Computed values

compound; space group; functional; remark; M_tot [μB per formula unit]
Fe5Al3; Im-3m; OFR2; -; 4.16
ScVCu4Ga2; P4/mmm, no. 123; LDA (VWN); not the ground state; 2.09
vanadium(IV) telluride; R3m, no. 160; r2SCAN+rVV10; -; 0.00
Cu2CoCl4; I-42m; r2SCAN+U; -; 0.00
Fe2NiZnN; P4/mmm, no. 123; DFT (r2SCAN); another spin order may be lower; 5.02
HgCrF6; R-3; DFT (r2SCAN); other calculations of this phase find no net moment; 2.0
Ga4As2O9; Pbam; hybrid DFT (HSE06); -; 0.00
MnIrCoAl; P4222, no. 93; hybrid DFT (HSE06); another spin order may be lower; 5.19